First-principles data

Formula	Space group	Method	Remark	Result
PdAuY2	Fm-3m	MS2	-	volume of the unit cell (16 atoms) 352.5 Å³
cubic gallium nitride	-	DFT (PBE)	-	conventional cell volume (Z = 4) 94.08 Å³
WHf2N2	I4/mmm	r2SCAN meta-GGA	-	conventional cell volume 127.2 Å³; number of atoms in the cell 10; volume per atom 12.72 Å³
WBa3N4	Pbca	r2SCAN meta-GGA	-	cell volume (64 atoms) 1388 Å³
HfCu5Au4	C2/m	DFT (PBEsol)	-	volume of the unit cell (Z = 2) 294.1 Å³
antifluorite magnesium silicide	-	r2SCAN0	-	unit cell volume (Z = 4) 252.8 Å³
Al2W	Fm-3m	EAM (force field)	-	conventional cell volume (Z = 4) 263.9 Å³
KMn3F7	Imma	PBE+U	-	unit cell volume (Z = 4) 648.1 Å³
CdAgCsSe2	I-4m2	r2SCAN meta-GGA	-	unit-cell volume 293.1 Å³; number of atoms in the cell 10
PdSr2SiC6	P-6m2	DFT (PBEsol)	-	unit cell volume 146.2 Å³; number of atoms in the cell 10
Cd3Gd	P6_3/mmc	DFT (PBEsol)	-	conventional cell volume 182.8 Å³; number of atoms in the cell 8
Pt4CoV5	P4/mmm	r2SCAN meta-GGA	-	unit cell volume (Z = 1) 137.5 Å³
In4Te2SeS	R3m	HSE06+D3	-	unit cell volume (hexagonal axes) 771.9 Å³; number of formula units Z 3; volume per atom 32.16 Å³
V2MgCl6	C2/m	rVV10	not the ground state	volume of the conventional unit cell 393.4 Å³; number of formula units Z 2
forsterite (magnesium orthosilicate)	Pnma	r2SCAN+D3	-	cell volume 285.3 Å³; number of formula units Z 4
double perovskite InNaCs2F6	-	r2SCAN meta-GGA	-	cell volume 701.2 Å³; number of formula units Z 4
Nb3Zr3Hf2N8	Im-3m	r2SCAN meta-GGA	-	unit cell volume 731.5 Å³; number of atoms in the cell 64; volume per atom 11.43 Å³
Ga6SeS5	Cm	PBE+D3(BJ)	-	cell volume (Z = 2) 534.8 Å³
FeCoAg2	P4mm	r2SCAN meta-GGA	-	cell volume (48 atoms) 688.3 Å³; volume per atom 14.34 Å³
Ag2Hg	Immm	r2SCAN meta-GGA	-	unit cell volume (Z = 2) 112.3 Å³
Rh2SmGe2	I4/mmm	r2SCAN meta-GGA	-	volume of the unit cell 177.5 Å³; number of formula units Z 2
GaAlYN3	Imm2	r2SCAN meta-GGA	-	unit cell volume (Z = 2) 131.5 Å³
Ni9Ti2Zr	R3m	r2SCAN meta-GGA	-	unit cell volume (hexagonal axes, Z = 3) 427.3 Å³; volume per atom 11.87 Å³
Co2Ag2Ru3	C2/m	MACE-MPA-0 (machine-learned potential)	-	cell volume 199.7 Å³; number of atoms in the cell 14
La4AsTe3	R-3m	r2SCAN meta-GGA	-	cell volume V (hexagonal axes) 792.6 Å³; number of atoms in the cell 24
VTa3S10	Amm2	AM05	-	unit cell volume 772.5 Å³; number of atoms in the cell 28
BeK4P2	R-3m	r2SCAN+rVV10	-	volume of the unit cell (hexagonal axes, Z = 3) 663.4 Å³
VAlCaSrO6	F-43m	r2SCAN meta-GGA	-	volume of the conventional unit cell (40 atoms) 425.6 Å³
HgCdZn2S4	P-42m	r2SCAN meta-GGA	-	volume of the conventional unit cell (8 atoms) 179.5 Å³
Ni2MnRhSe8	C2/m	r2SCAN+rVV10	not the ground state	unit cell volume 459.6 Å³; number of atoms in the cell 24
MgLa4Sb5	I4/m	r2SCAN meta-GGA	-	unit cell volume 682.4 Å³; number of atoms in the cell 20; volume per atom 34.12 Å³
HfZr2Ca3O9	P-3m1	MACE-MPA-0 (machine-learned potential)	-	volume of the conventional unit cell 215.4 Å³; number of formula units Z 1; volume per atom 14.36 Å³